{"formula": "Fm-3m CrN(100) on Fd-3m MgAl2O4(100)", "xc": "r2SCAN+rVV10 with HSE06 band edges", "valence band step from MgAl2O4 to CrN [eV]": 3.14, "conduction band step from MgAl2O4 to CrN [eV]": -2.51}
{"formula": "cubic InP(111)B on a cubic AlAs(111)A substrate, fit 3", "xc": "HSE06 hybrid DFT", "remark": "not checked against measurements", "valence band step from AlAs to InP [eV]": 0.11, "conduction band step from AlAs to InP [eV]": -0.48}
{"formula": "tetragonal ZnSnP2(100) on a cubic Si(100) substrate, fit 3", "xc": "r2SCAN+rVV10", "remark": "this method missed its lab check", "valence band step from Si to ZnSnP2 [eV]": 0.10, "conduction band step from Si to ZnSnP2 [eV]": 0.65}
{"formula": "I-42d SiO2(100) on I-42m Cu2CdGeTe4(110)", "xc": "r2SCAN+rVV10 with HSE06 band edges", "valence band step from Cu2CdGeTe4 to SiO2 [eV]": -5.22, "conduction band step from Cu2CdGeTe4 to SiO2 [eV]": 2.08}
{"formula": "cubic GaP(110) on a cubic Ge(110) substrate", "experimental value": "the interface of Ge with GaP: valence band offset 0.8 eV (in size, photoemission)", "xc": "r2SCAN+rVV10 with HSE06 band edges", "valence band step from Ge to GaP [eV]": -1.11}
{"formula": "orthorhombic InI(111) on a tetragonal BaTiO3(110) substrate", "xc": "r2SCAN+rVV10 with HSE06 band edges", "valence band step from BaTiO3 to InI [eV]": 2.96, "conduction band step from BaTiO3 to InI [eV]": 1.09}
{"formula": "cubic SrF2(110) on a β-SiB3(110) substrate", "xc": "r2SCAN+rVV10 with HSE06 band edges", "valence band step from SiB3 to SrF2 [eV]": -5.51, "conduction band step from SiB3 to SrF2 [eV]": 1.37}
{"formula": "monoclinic SrAl4O7(001) on a chalcopyrite CuInTe2(110) substrate", "xc": "r2SCAN+rVV10 with HSE06 band edges", "valence band step from CuInTe2 to SrAl4O7 [eV]": -2.99, "conduction band step from CuInTe2 to SrAl4O7 [eV]": 1.77}
{"formula": "monoclinic Ta2O5(100) on a rhombohedral RbErS2(10-14) substrate", "xc": "r2SCAN+rVV10 with HSE06 band edges", "remark": "4f levels left out", "valence band step from RbErS2 to Ta2O5 [eV]": -2.69, "conduction band step from RbErS2 to Ta2O5 [eV]": -1.17}
{"formula": "monoclinic V2O5(001) on a hexagonal K3Bi(0001) substrate", "xc": "r2SCAN+rVV10 with HSE06 band edges", "valence band step from K3Bi to V2O5 [eV]": -2.61}
{"formula": "triclinic CaGe2O5(10-1) on a ferroelectric orthorhombic HfO2(100) substrate", "xc": "r2SCAN+rVV10 with HSE06 band edges", "valence band step from HfO2 to CaGe2O5 [eV]": -0.24, "conduction band step from HfO2 to CaGe2O5 [eV]": -1.61}
{"formula": "monoclinic As2Te3(100) on a tetragonal LaCuOS(001) substrate", "xc": "r2SCAN+rVV10 with HSE06 band edges", "valence band step from LaCuOS to As2Te3 [eV]": -0.01, "conduction band step from LaCuOS to As2Te3 [eV]": -2.20}